{"compound": "Pb2TeO5", "space_group": "C2/c", "method": "a fit to the RPA's screening (on r2SCAN's bands)", "range-separation parameter μ [Å⁻¹]": 1.33}